DFT results

Within r2SCAN+rVV10, InBi<sub>5</sub> [Cmmm, #65] is found to have an unscreened free-electron (Drude) plasma energy of 6.40 eV, an unscreened plasma energy (minimum over polarisation directions) of 5.68 eV, an energy of the lowest plasmon mode of 13.04 eV, a localized surface plasmon resonance quality factor −ε<sub>1</sub>/ε<sub>2</sub> at 633 nm of 1.1, a solar absorptivity of the opaque material of 20 % and a luminous transmittance T<sub>lum</sub> for a 10 nm thin film of 15 %.
Within DFT-r2SCAN, Ag<sub>2</sub>PdO<sub>2</sub> [Immm, #71] (at 300 kelvin) is found to have a κ<sub>L</sub> along a in a single 100 nm grain of 8.7 W/(m·K), a κ<sub>L</sub> ∥ b (within one 100 nm grain) of 3.8 W/(m·K) and an intragranular κ<sub>lat</sub> along the c axis (grain size 100 nm) of 0.68 W/(m·K).
Fe<sub>14</sub>AlPb [Cmmm, #65] was studied in DFT-r2SCAN, where its polycrystalline longitudinal sound velocity equals 5.089 km s⁻¹, its speed of sound (shear waves, polycrystal) equals 2.456 km s⁻¹ and its Debye characteristic temperature from elastic data equals 352.6 K.
TlBa<sub>2</sub>LaO<sub>5</sub> [Cmc2<sub>1</sub>, #36] was studied in DFT-r2SCAN, where its Tl 6s electron count per atom (filled states) equals 0.9, its centre of gravity of the occupied Tl 6s states with respect to the top of the valence band equals -5.19 eV, its Tl 6p electron count per atom (filled states) equals 0.8, its centre of gravity of the occupied Tl 6p states with respect to the top of the valence band equals -2.46 eV, its Ba 5p electron count per atom (filled states) equals 5.9 and its centre of gravity of the occupied Ba 5p states with respect to the top of the valence band equals -10.71 eV.
Ba<sub>2</sub>SeO<sub>5</sub> [I4mm, #107] was studied in r2SCAN with independent particles and HSE06's gap, where its Abbe number V<sub>d</sub> equals 48.2, its spread of the absorption onset energy E<sub>onset</sub> between polarisations equals 0.57 eV, its IPA optical dielectric constant equals 3.24, its theoretical maximum solar cell efficiency for a film 500 nm thick equals 0.0 % and its absorption coefficient at 589 nm equals 0.00 per μm.
Mg<sub>14</sub>FeSn [Amm2, #38] was studied in DFT-r2SCAN, where its partial DOS of Fe 3d states at E<sub>F</sub> per eV and Fe atom equals 0.80, its partial DOS of Sn 5s states at E<sub>F</sub> per eV and Sn atom equals 0.049 and its partial DOS of Sn 5p states at E<sub>F</sub> per eV and Sn atom equals 0.38.
Within DFT-HSE06, SrRu<sub>4</sub>O<sub>12</sub> [P2/m, #10] is found to have a theoretical band gap E<sub>g</sub> of 1.18 eV.
Within DFT-r2SCAN, CaAu7Ga2Sn2 [Cmmm] is found to have a density of states at the Fermi level with spin-orbit coupling of 0.29 per eV per atom.
Within PBEsol+DMFT, TiTaO<sub>4</sub> [P2/c, #13] is found to have a largest long-lived d-shell local moment in the paramagnetic state of 0.834 μB, a maximum short-time (τ = 0) d-shell moment of 1.325 μB and a quasiparticle mass enhancement 1/Z of 3.923.
Interstitial O (O<sub>i</sub>) in Mg<sub>6</sub>GeO<sub>8</sub> [Fm-3m, #225] was studied in r2SCAN with HSE06 band edges, where its emission FWHM at 300 K for hole capture in charge state -1 equals 0.97 eV.
ZnCoCr<sub>4</sub>O<sub>8</sub> [F-43m, #216] (temperature: 300, mass of: Cr, mass: 27.0) was studied in Boltzmann equation in r2SCAN+U, with Cr's mass set to 27 (remark: without scattering by spins), where its orientation-averaged phonon thermal conductivity at 300 K from the Boltzmann transport equation using r²SCAN+U and a modified mass for one element equals 41.21 W/(m·K), its phonon thermal conductivity κ<sub>ph</sub> in the best heat-conducting direction at 300 K with the mass of one atomic species altered (Boltzmann transport, r2SCAN with a Hubbard U correction) equals 41.21 W/(m·K), its smallest principal value of the lattice thermal conductivity tensor at 300 K from the Boltzmann transport equation with r²SCAN+U and a modified mass for one element equals 41.21 W/(m·K), its r²SCAN+U Boltzmann-transport phonon thermal conductivity anisotropy factor (maximum/minimum) at 300 K with one element's atomic mass altered equals 1.00, its average isotopically pure lattice thermal conductivity at 300 K (BTE, r2SCAN+U, atomic mass of one element modified) equals 42.33 W/(m·K) and its a-axis phonon thermal conductivity κ<sub>ph</sub> at T = 300 K (Boltzmann transport, r2SCAN with Hubbard U, one element's mass artificially changed) equals 41.21 W/(m·K).
BaAg<sub>2</sub>SiTeSe<sub>3</sub> [P1, #1] was studied in r2SCAN+rVV10 and r2SCAN (remark: signs depend on the cell's orientation), where its piezoelectric strain coefficient d<sub>31</sub> equals -5.7 pC/N, its piezoelectric strain coefficient d<sub>32</sub> equals 1.5 pC/N, its piezoelectric strain coefficient d<sub>33</sub> equals 1.5 pC/N, its piezoelectric strain coefficient d<sub>34</sub> equals 0.7 pC/N, its piezoelectric strain coefficient d<sub>35</sub> equals -4.3 pC/N and its piezoelectric strain coefficient d<sub>36</sub> equals -11.1 pC/N.
HfRhGa<sub>4</sub> [Cmcm, #63] was studied in DFT-r2SCAN, where its closest Rh–Ga contact distance equals 2.42 Å, its nearest-neighbour Ga–Ga distance equals 2.63 Å and its closest Hf–Ga contact distance equals 2.72 Å.
SrCaAu<sub>2</sub>Ga<sub>2</sub> [P-3m1, #164] was studied in AM05, where its density of states within about 0.2 eV of the Fermi energy equals 0.560 states/eV per atom.
Within r2SCAN+rVV10, NaPuSn<sub>2</sub>Cl<sub>8</sub> [P-1, #2] is found to have a [1−10]-direction electron mass of 5.6 m_0.
The (0001) surface of molybdenum dinitride (MoN<sub>2</sub>) [P6<sub>3</sub>/mmc, #194] (terminated by N over Mo) was studied in DFT-r2SCAN, where its outward shift δz of outer N atoms with respect to mid-slab equals -0.14 Å.
LaCu3Zn2 [Cmcm] was studied in DFT-r2SCAN, where its product of resistivity and electron mean free path along the least favourable axis equals 24.3 ×10⁻¹⁶ Ω m².
A Ti-on-Sr antisite (Ti<sub>Sr</sub>) in Ruddlesden-Popper strontium orthotitanate [I4/mmm, #139] was studied in r2SCAN with HSE06 band edges (remark: further charges may be stable), where its number of singly occupied orbitals in the +2 charge state equals 0.00 and its number of singly occupied orbitals in the +1 charge state equals 1.
Within DFT-r2SCAN, TlZnP<sub>3</sub>O<sub>9</sub> [Pbcm, #57] is found to have a P 3p electron count per atom (filled states) of 1.1, a centre of gravity of the occupied P 3p states with respect to the top of the valence band of -5.89 eV, an O 2p electron count per atom (filled states) of 5.0 and a centre of gravity of the occupied O 2p states with respect to the top of the valence band of -3.16 eV.
Within DFT-PBEsol, Cs<sub>2</sub>Th<sub>3</sub>Te<sub>6</sub> [C2/m, #12] is found to have a density of 6.26 g/cc, an energy relative to the most stable decomposition products of 62 meV atom⁻¹ and a DOS at E<sub>F</sub> of 0.62 per eV per atom.
Within r2SCAN+rVV10 with HSE06 band edges, a Se-on-Cd antisite (Se<sub>Cd</sub>) in ordered Cd<sub>0.5</sub>Zn<sub>0.5</sub>Se [Pmn2<sub>1</sub>, #31] (under the most favorable growth conditions for the defect) (remark: further charges may be stable) is found to have a defect formation energy ΔH<sub>D</sub>,q (q = +2, E<sub>F</sub> = E<sub>V</sub>) of 0.88 eV, a defect formation energy ΔH<sub>D</sub>,q (q = +1, E<sub>F</sub> = E<sub>V</sub>) of 0.98 eV, a defect formation energy ΔH<sub>D</sub>,q (q = 0, E<sub>F</sub> = E<sub>V</sub>) of 1.33 eV, a defect formation energy ΔH<sub>D</sub>,q (q = -1, E<sub>F</sub> = E<sub>V</sub>) of 2.92 eV and a defect formation energy ΔH<sub>D</sub>,q (q = -2, E<sub>F</sub> = E<sub>V</sub>) of 4.38 eV.
Within DD-RSH-CAM, Co incorporated on the Cu sublattice (Co<sub>Cu</sub>) in CaCuN [P4<sub>2</sub>/mmc, #131] (remark: further charges may be stable) is found to have a charge-state transition level (+1/0) referenced to the VBM of 1.26 eV and a charge-state transition level (+1/0) under the CBM of 0.63 eV.
Within DFT-HSE06, K<sub>3</sub>NaN<sub>4</sub>I<sub>2</sub> [Cm, #8] is found to have a density of states within about 0.2 eV of the Fermi energy of 0.344 states/eV per atom.
Hg2Zn2Se3Te [Cm] (+1.2% biaxial strain in the (001) plane) was studied in DFT-r2SCAN, where its longest Se bond length in the first coordination shell equals 2.693 Å and its strain perpendicular to the (001) plane equals -1.401 %.